Calculated properties

* monoclinic AgInMgSe3 in Cm, monoclinic, hole-type charge carriers: r2SCAN+SOC (remark: The undoped crystal's own electrons and holes change the coefficient by 10 μV/K or more up to 10¹⁸ per cm³ at 600 K and up to 10¹⁹ at 900 K, and the second set's often at heavier doping and lower temperature too. Those values hang on the gap, and on giving electrons and holes the same relaxation time. r2SCAN usually makes a gap too narrow. HSE06 gives these bands a gap of 1.21 eV) maximum PF/τ at 300 K 14 ×10¹⁰ W/(m K² s), maximum PF/τ at 600 K 26 ×10¹⁰ W/(m K² s), maximum PF/τ at 900 K 35 ×10¹⁰ W/(m K² s)